First-principles data

DFT (PBEsol) predicts that nickel telluride (Ni3Te4) [No. 12] has a unit cell volume (Z = 2) of 272.6 Å³ and a volume per atom of 19.47 Å³. DFT (PBE) predicts that CrCoNiGa [F-43m] has a unit-cell volume of 193.1 Å³ and a number of formula units Z of 4. vdW-DF3-opt1 predicts that AgIn3P2Se2 [No. 115] has a cell volume (8 atoms) of 213.2 Å³. PET-MAD-S 1.6 (machine-learned potential) predicts that HfSiC2 [No. 26] has a volume of the conventional unit cell of 101.7 Å³ and a number of formula units Z of 2. DFT (PBE) predicts that W2Mo intermetallic [No. 65] has a unit-cell volume (Z = 4) of 192.6 Å³. GFN1-xTB (tight binding) predicts that Ge2SiC [No. 25] has a unit cell volume (Z = 3) of 214.5 Å³. DFT (PBE) predicts that barium nickel chromium fluoride (BaNiCrF7) [No. 74] has a unit cell volume of 613.6 Å³ and a number of formula units Z of 4. DFT (PBEsol) gives tantalum pentoxide [No. 139] a cell volume V of 263.2 Å³ and a number of formula units Z of 2.